Computed values

[DFT-r2SCAN] Zn₂NiTi (F-43m): volume of the conventional unit cell (Z = 4) = 210.1 Å³
[DFT (LDA)] Y3Ir2Cu (P4/mmm): volume of the conventional unit cell = 115.2 Å³, number of formula units Z = 1
[DFT (LDA)] ScAgSe2 (P-421m): volume of the conventional unit cell = 162.5 Å³, number of formula units Z = 2
[PBEsol+D3(BJ)-ATM] SrCuGaN (P4/nmm): volume of the conventional unit cell (8 atoms) = 129.8 Å³
[DFT-r2SCAN] Tl₄O₄C (Pc): volume of the conventional unit cell (Z = 4) = 757.8 Å³
[DFT-r2SCAN] orthorhombic AlSmO₃: volume of the conventional unit cell = 208.8 Å³, number of atoms in the cell = 20
[HSE06+D3(BJ)] 1T-Gd₂CCl₂: volume of the conventional unit cell = 108.5 Å³, number of formula units Z = 1
[DFT-PBEsol] In₃PtZr₄ (P4/mmm): volume of the conventional unit cell (Z = 1) = 163.1 Å³, volume per atom = 20.39 Å³
[SCAN+rVV10] ScPtPdZn (I-4m2): volume of the conventional unit cell = 121.7 Å³, number of formula units Z = 2
[r2SCAN+rVV10] RbNaAsH (P3m1): volume of the conventional unit cell (4 atoms) = 103.6 Å³
[vdW-DF] MgInIBrCl (Pmmm): volume of the conventional unit cell = 168.3 Å³, number of formula units Z = 1
[AM05] CdLi₂GeSe₂Te₂ (C2): volume of the conventional unit cell (16 atoms) = 439.0 Å³
[PET-OMAD-S (machine-learned potential)] Ga4I7 (R-3m): volume of the conventional unit cell (hexagonal axes) = 2498 Å³, number of formula units Z = 6
[PET-OMat-S (machine-learned potential)] MoWC (Pna2₁): volume of the conventional unit cell (Z = 4) = 150.9 Å³, volume per atom = 12.58 Å³
[r2SCAN+U] Fe₂Ti₃WP₆O₂₄ (P1): volume of the conventional unit cell = 449.3 Å³, number of formula units Z = 1, volume per atom = 12.48 Å³
[DFT (LDA)] MgHgTe2 (Pmn21): volume of the conventional unit cell = 266.2 Å³, number of formula units Z = 2
[DFT-r2SCAN] SnZnCuAgTe₄ (C2): volume of the conventional unit cell = 485.6 Å³, number of formula units Z = 2
[MACE-MPA-0 (machine-learned potential)] Cu₂GeS₃ (Cm): volume of the conventional unit cell = 451.1 Å³, number of atoms in the cell = 24
[DFT-PBEsol] W₂ReV₃P₆ (P-31m): volume of the conventional unit cell = 161.0 Å³, number of formula units Z = 1, volume per atom = 13.42 Å³
[r2SCAN+U] VCaSi₂O₆ (C2/c): volume of the conventional unit cell = 452.4 Å³, number of formula units Z = 4
[DFT-PBE] KSbS₂ (C2/c): volume of the conventional unit cell (16 atoms) = 499.2 Å³, volume per atom = 31.20 Å³
[DFT-PBEsol] Lu₂YLa₃O₉ (P3m1): volume of the conventional unit cell = 215.6 Å³, number of formula units Z = 1
[DFT-r2SCAN] CuLa₃As₂Te₂ (Fdd2): volume of the conventional unit cell (Z = 8) = 1759 Å³, volume per atom = 27.49 Å³
[HISS] C40 TiSi₂: volume of the conventional unit cell = 123.1 Å³, number of formula units Z = 3, volume per atom = 13.68 Å³